Simulation summary

InCuTeS [#9] was studied in a search for surface states (r2SCAN) (remark: may differ on a face or cut of like energy; a narrow gap among heavy atoms, without spin-orbit coupling), where its calculated Eg(surface, semilocal) equals 0.45 eV.